Simulation summary

Within r2SCAN, MoSiAs in P4/nmm (on the lattice of NbSiAs) is found to have a lowest optical phonon at the zone centre (negative if imaginary) of 111.4 cm⁻¹.
Within PET-OMat-S (machine-learned potential), Li2VSbO6 in P4/m is found to have a lowest optical phonon at the zone centre (negative if imaginary) of -451.8 cm⁻¹.
γ-TiAl (external pressure of 5 GPa) was studied in r2SCAN, where its lowest optical phonon at the zone centre (negative if imaginary) equals 292.5 cm⁻¹, its resistivity from phonons at 300 K (in the basal plane) equals 13.36 μΩ cm, its resistivity from phonons at 300 K (along c) equals 24.26 μΩ cm, its electron-phonon coupling constant λ equals 0.380 and its electrons' mean free path at 300 K equals 6.485 nm. As measured, TiAl (phase not stated) at ambient pressure has a resistivity of 48.5 μΩ cm (fused sample).
paraelectric LiNbO<sub>3</sub> was studied in PBEsol, where its lowest optical phonon at the zone centre (negative if imaginary) equals -200.6 cm⁻¹.
CsCl-type RuSi in Pm-3m (uniaxial [110] strain of +1.5%) was studied in PET-OMAD-S (machine-learned potential), where its lowest optical phonon at the zone centre (negative if imaginary) equals 209.1 cm⁻¹.
Within PET-OMat-S (machine-learned potential), fluorite-type LuH2 in Fm-3m is found to have a lowest optical phonon at the zone centre (negative if imaginary) of 979.9 cm⁻¹.
RuNbCN in R3m was studied in r2SCAN, where its lowest optical phonon at the zone centre (negative if imaginary) equals 181.8 cm⁻¹.
Within PET-OMAD-S (machine-learned potential), Si<sub>2</sub>GeSn in Pmm2 is found to have a lowest optical phonon at the zone centre (negative if imaginary) of 69.67 cm⁻¹.
Within PBEsol, zinc-blende BeS in F-43m (+2.4% uniaxial strain along [111]) is found to have a lowest optical phonon at the zone centre (negative if imaginary) of 548.7 cm⁻¹, a mean lattice thermal conductivity at 300 K of 152.8 W/(m K), a lattice thermal conductivity across the c axis at 300 K of 157.6 W/(m K), a lattice thermal conductivity along the c axis at 300 K of 143.2 W/(m K) and a mean lattice thermal conductivity at 300 K with a single isotope of each element of 166.3 W/(m K).
NiCoSi<sub>2</sub> in P4/mmm (fixed RuCoSi<sub>2</sub> cell) was studied in PBEsol, where its lowest optical phonon at the zone centre (negative if imaginary) equals 85.07 cm⁻¹.
TiNb<sub>2</sub>N<sub>3</sub> in P-6m2 was studied in MACE-MPA-0 (machine-learned potential), where its lowest optical phonon at the zone centre (negative if imaginary) equals 139.9 cm⁻¹.
Al<sub>2</sub>SeS in R3m was studied in PET-OMat-S+D3(BJ) (machine-learned potential), where its lowest optical phonon at the zone centre (negative if imaginary) equals 64.79 cm⁻¹.
Within rigid-ion Morse (force field), SnGeO<sub>4</sub> in I-4m2 (uniaxial strain ∥ [001]: +2.4%, transverse dimensions constant) is found to have a lowest optical phonon at the zone centre (negative if imaginary) of 190.3 cm⁻¹.
Within PET-MAD-S 1.6 (machine-learned potential), InScAl<sub>2</sub>N<sub>4</sub> in R-3m (fixed YScAl<sub>2</sub>N<sub>4</sub> cell) is found to have a lowest optical phonon at the zone centre (negative if imaginary) of 115.1 cm⁻¹.
Within PBEsol, delafossite CuAlO<sub>2</sub> in R-3m (uniaxial [11-20] strain of +0.75%) is found to have a lowest optical phonon at the zone centre (negative if imaginary) of 152.2 cm⁻¹, a mean lattice thermal conductivity at 300 K of 58.78 W/(m K), a lattice thermal conductivity across the c axis at 300 K of 53.07 W/(m K), a lattice thermal conductivity along the c axis at 300 K of 70.22 W/(m K) and a mean lattice thermal conductivity at 300 K with a single isotope of each element of 59.59 W/(m K). Measurements on unstrained CuAlO2 (delafossite, R-3m) find a thermal conductivity of 3.5 W/(m K) (298 K) and a thermal conductivity of 3.5 W/(m K) (298 K, bulk material).
Within PBEsol, tetragonal PbTiO3 in P4mm (at 12 GPa) is found to have a lowest optical phonon at the zone centre (negative if imaginary) of 33.99 cm⁻¹.